[vdW-DF-C09] PdLi2S2 in Cmc21: unit cell volume = 317.7 Å³, number of formula units Z = 4
[r²SCAN+rVV10] HgKCl3 in P4/mmm: volume of the unit cell = 131.3 Å³, number of atoms in the cell = 5, volume per atom = 26.27 Å³
[LDA] strontium cyanamide (SrCN2) in R-3m: cell volume (hexagonal axes) = 116.8 Å³, number of formula units Z = 3
[MACE-MPA-0+D3(BJ) (machine-learned potential)] selenium(IV) oxide (SeO2) in Fm-3m: unit cell volume = 135.5 Å³, number of formula units Z = 4
[r2SCAN] HgAg2GeSe4 in I-4: cell volume = 426.3 Å³, number of atoms in the cell = 16
[SevenNet-0 (machine-learned potential)] In2ZnBa5 in Pbam: unit cell volume (Z = 2) = 677.8 Å³, volume per atom = 42.36 Å³
[PBEsol] CdPd7 in Fm-3m: conventional cell volume (32 atoms) = 479.0 Å³
[HSEsol] Al2BeSb2Te in Imm2: unit-cell volume (Z = 2) = 317.5 Å³
[HSE06] Zn8(NH2)3(OH)2F11 in P1: conventional cell volume = 370.6 Å³, number of formula units Z = 1
[r²SCAN+rVV10] K6PdTe2 in Immm: unit cell volume (Z = 2) = 763.9 Å³, volume per atom = 42.44 Å³
[r2SCAN] Sc8C2N3 in C2/m: unit cell volume = 392.1 Å³, number of formula units Z = 2
[HSE06] AlGaMgS3Se in Cm: conventional cell volume (Z = 4) = 644.6 Å³
[r2SCAN] HfSc3N in P3m1: unit cell volume (Z = 1) = 96.40 Å³
[PET-OMAD-S (machine-learned potential)] W3ReO12 in Im-3m: volume of the conventional unit cell = 436.5 Å³, number of atoms in the cell = 32
[r2SCAN] SnGe2 in Pnnm: volume of the unit cell (Z = 2) = 140.5 Å³
[PBE] ZrHf2TiSe8 in C222: conventional cell volume = 626.2 Å³, number of formula units Z = 2
[HSE06] Sn12Ge2IrTaO32 in Fmmm: unit cell volume = 2227 Å³, number of atoms in the cell = 192
[SevenNet-0 (machine-learned potential)] Y2O in Fddd: unit-cell volume = 484.2 Å³, number of atoms in the cell = 24
[r²SCAN+U] V3Ba2O9 in P21: unit-cell volume (Z = 2) = 418.0 Å³, volume per atom = 14.93 Å³
[PBE] Al5GaP3As3 in Cm: cell volume = 532.0 Å³, number of formula units Z = 2
[LDA] pyrolusite (manganese dioxide) (remark: not the ground state; doubtful): volume of the conventional unit cell (Z = 2) = 52.21 Å³
[PBEsol] B2 MgY in Pm-3m: volume of the conventional unit cell = 53.08 Å³, number of formula units Z = 1
[MACE-MPA-0 (machine-learned potential)] Ir3V in P63/mmc: unit cell volume = 112.3 Å³, number of formula units Z = 2
[r2SCAN] TaSi3C4 in P3m1: conventional cell volume = 180.3 Å³, number of formula units Z = 2